DFT results

WC run on rhombohedral Fe4CoGa2 (R-3m, #166) finished: net magnetic moment μ = 1.2 μB/atom